Simulation summary

Cr2B2O5 (Cmmm) by r2SCAN+U → volume of the conventional unit cell 688.3 Å³, number of formula units Z 4, volume per atom 19.12 Å³
KCsTe (F-43m) by r2SCAN+D3(BJ)-ATM → unit-cell volume (12 atoms) 630.1 Å³
CdCaSr (P4/nmm) by HSEsol → unit cell volume 223.5 Å³, number of atoms in the cell 6, volume per atom 37.25 Å³
Ni5CoFe2 (Cmmm) by MEAM (force field) → unit cell volume (16 atoms) 179.9 Å³
NiBi2O5 (P1) by r2SCAN+U+rVV10 → unit-cell volume (80 atoms) 1007 Å³
Ir3FeLu2 (P6_3/mmc) by r2SCAN → volume of the unit cell (12 atoms) 203.2 Å³
GaFeMnW (F-43m) by MACE-MPA-0 (machine-learned potential) → cell volume (Z = 4) 209.8 Å³
SnPb3S4 (Cmmm) by PET-OMat-S (machine-learned potential) → unit cell volume 424.4 Å³, number of formula units Z 2
NbZr2TiSi8 (Pmm2) by PBE → volume of the conventional unit cell 188.8 Å³, number of atoms in the cell 12
Al7PAs6 (R3m) by PBEsol → volume of the conventional unit cell (hexagonal axes) 944.4 Å³, number of atoms in the cell 42, volume per atom 22.49 Å³
Pd3Pt2Co (R32) by SevenNet-0 (machine-learned potential) → volume of the conventional unit cell (hexagonal axes) 268.5 Å³, number of atoms in the cell 18, volume per atom 14.92 Å³
LaU2Te6 (Immm) by PBE → unit cell volume (18 atoms) 581.8 Å³
Cr2S3 (P-3) by r2SCAN → cell volume V 345.8 Å³, number of atoms in the cell 20
ErKP2S7 (P2_1/c) by r2SCAN → unit cell volume 1061 Å³, number of atoms in the cell 44
SnMo3 (P4/mmm) by AM05 → volume of the unit cell (Z = 1) 65.14 Å³, volume per atom 16.29 Å³
Al6CrMo2VSi2 (P1) by r2SCAN → volume of the conventional unit cell 175.1 Å³, number of formula units Z 1
Pt3PdBa4Te4 (C2) by PBEsol → unit cell volume (Z = 2) 675.6 Å³
Al3Zn3Hf (R-3m) by HSE06 → volume of the unit cell (hexagonal axes) 384.7 Å³, number of atoms in the cell 21
Al2InAs3 (P3m1) by PET-OMAD-S (machine-learned potential) → cell volume V (Z = 1) 147.5 Å³
CeYBr3 (C2/m) by r2SCAN+rVV10 → unit cell volume 627.6 Å³, number of formula units Z 4
defect chalcopyrite In2ZnSe4 by PBE+D4 → unit cell volume 376.0 Å³, number of atoms in the cell 14, volume per atom 26.86 Å³
AlHf4C3 (P6_3/mmc) by r2SCAN → unit cell volume 233.1 Å³, number of formula units Z 2
AlTi2 (P6_3/mmc) by SCAN+rVV10 → cell volume (6 atoms) 98.03 Å³
Ni2PdPtSi2 (P4mm) by SCAN → volume of the conventional unit cell (Z = 1) 73.97 Å³
ZnHgCd4Se3Te3 (Cm) by Stillinger-Weber (force field) → unit-cell volume (Z = 2) 715.9 Å³, volume per atom 29.83 Å³
Al15Ag2NiTi3 (Cm) by r2SCAN → unit cell volume 669.9 Å³, number of atoms in the cell 42
LuTa3O9 (P21/m) by r2SCAN+rVV10 → volume of the unit cell 313.6 Å³, number of atoms in the cell 26
CuY2La (P4/mmm) by SevenNet-0 (machine-learned potential) → unit cell volume 113.8 Å³, number of formula units Z 1
SnSi2O6 (C2) by PBE → unit cell volume (Z = 2) 267.9 Å³, volume per atom 14.88 Å³
BaLaSi4 (P2/m) by WC → volume of the unit cell (6 atoms) 137.1 Å³
Pb3SrS4 (R-3m) by PBEsol → cell volume V (hexagonal axes) 624.9 Å³, number of atoms in the cell 24, volume per atom 26.04 Å³
RhFe7V4Si4 (P-43m) by MACE-MPA-0 (machine-learned potential) → volume of the conventional unit cell 179.6 Å³, number of formula units Z 1